{"formula": "AuPtTi", "sg": "P4/nmm", "xc": "N12", "unit cell volume [Å³]": 95.64, "number of atoms in the cell": 6}
{"formula": "Ni8Co", "sg": "I4/mmm", "xc": "PET-OMat-S (machine-learned potential)", "unit cell volume (18 atoms) [Å³]": 193.9}
{"formula": "B2 NiAl", "sg": "Pm-3m", "xc": "r²SCAN", "unit cell volume [Å³]": 23.48, "number of atoms in the cell": 2}
{"formula": "NaInS", "sg": "Pma2", "xc": "rVV10", "unit cell volume [Å³]": 333.5, "number of formula units Z": 4}
{"formula": "Al2Cu3Ag", "sg": "P3m1", "xc": "PET-OMAD-S (machine-learned potential)", "unit cell volume (6 atoms) [Å³]": 81.46}
{"formula": "Ca2CuP", "sg": "P21/m", "xc": "r²SCAN", "unit cell volume [Å³]": 177.5, "number of atoms in the cell": 8}
{"formula": "Zn3CdS4", "sg": "P-43m", "xc": "HSE", "unit cell volume [Å³]": 170.1, "number of formula units Z": 1}
{"formula": "MoInS2", "sg": "P-3m1", "xc": "r2SCAN+rVV10", "unit cell volume [Å³]": 163.2, "number of atoms in the cell": 8}
{"formula": "Mo3I8", "sg": "P21/c", "xc": "r2SCAN+rVV10", "unit cell volume (44 atoms) [Å³]": 1554}
{"formula": "WC2", "sg": "R-3m", "xc": "GGA-PBEsol", "unit cell volume (hexagonal axes, 18 atoms) [Å³]": 161.7}
{"formula": "Sn2Ag3Co3", "sg": "R-3m", "xc": "PET-OMat-S (machine-learned potential)", "unit cell volume (hexagonal axes) [Å³]": 391.1, "number of formula units Z": 3, "volume per atom [Å³]": 16.29}
{"formula": "ZnCrTa2", "sg": "P4/mmm", "xc": "SCAN", "unit cell volume (Z = 1) [Å³]": 60.07, "volume per atom [Å³]": 15.02}
{"formula": "InAl3Si2S2", "sg": "C2", "xc": "GGA-PBEsol", "unit cell volume [Å³]": 363.3, "number of formula units Z": 2}
{"formula": "CsCl-type AgSc", "xc": "r²SCAN", "unit cell volume [Å³]": 39.92, "number of atoms in the cell": 2}
{"formula": "Ni3Sb", "sg": "P63/mmc", "xc": "optPBE-vdW", "unit cell volume (8 atoms) [Å³]": 105.8}
{"formula": "ZnRuP2", "sg": "R3m", "xc": "vdW-DF", "unit cell volume (hexagonal axes) [Å³]": 242.7, "number of atoms in the cell": 12}
{"formula": "Cu3Ag", "sg": "P4/nmm", "xc": "GGA-PBEsol", "unit cell volume [Å³]": 101.7, "number of formula units Z": 2, "volume per atom [Å³]": 12.71}
{"formula": "ScSrLiF6", "sg": "P-31c", "xc": "r²SCAN", "unit cell volume [Å³]": 253.3, "number of atoms in the cell": 18, "volume per atom [Å³]": 14.07}
{"formula": "CsAlTi2O6", "sg": "Immm", "xc": "r2SCAN+rVV10", "unit cell volume [Å³]": 558.0, "number of formula units Z": 4}
{"formula": "InZnPS", "sg": "R3m", "xc": "HSE", "unit cell volume (hexagonal axes) [Å³]": 277.3, "number of atoms in the cell": 12}
{"formula": "SnCdMg2Te4", "sg": "P2/m", "xc": "r²SCAN", "unit cell volume [Å³]": 227.1, "number of atoms in the cell": 8}
{"formula": "ScHf5O12H", "sg": "P2_1/c", "xc": "r²SCAN", "unit cell volume [Å³]": 836.8, "number of atoms in the cell": 76}
{"formula": "ZnBe3Sc2", "sg": "P6_3/mmc", "xc": "r²SCAN", "unit cell volume [Å³]": 165.4, "number of atoms in the cell": 12}
{"formula": "La2Na2Sb2O", "sg": "I4/mmm", "xc": "r²SCAN", "unit cell volume [Å³]": 418.3, "number of atoms in the cell": 14}
{"formula": "B11 CuTi", "xc": "LDA", "unit cell volume (4 atoms) [Å³]": 52.98}
{"formula": "FePbGeTaO6", "sg": "F-43m", "xc": "PET-OMat-S (machine-learned potential)", "unit cell volume (40 atoms) [Å³]": 491.3}
{"formula": "In5Zr4N3", "sg": "P-3m1", "xc": "r²SCAN", "unit cell volume (Z = 1) [Å³]": 220.2, "volume per atom [Å³]": 18.35}
{"formula": "BaSrLaRuO6", "sg": "R3", "xc": "PBE0", "remark": "not the ground state", "unit cell volume (hexagonal axes) [Å³]": 453.3, "number of formula units Z": 3}
{"formula": "Al3CoRu2", "sg": "P4/mmm", "xc": "PET-OMat-S (machine-learned potential)", "unit cell volume (Z = 1) [Å³]": 77.86, "volume per atom [Å³]": 12.98}
{"formula": "Zn2HgCdTe3Se", "sg": "Cm", "xc": "r²SCAN", "unit cell volume [Å³]": 484.0, "number of formula units Z": 2}
{"formula": "Ir3Mg2Sb", "sg": "P-3m1", "xc": "r²SCAN", "unit cell volume (Z = 1) [Å³]": 92.40}
{"formula": "antiperovskite SnY3C", "xc": "r²SCAN", "unit cell volume (5 atoms) [Å³]": 116.7, "volume per atom [Å³]": 23.34}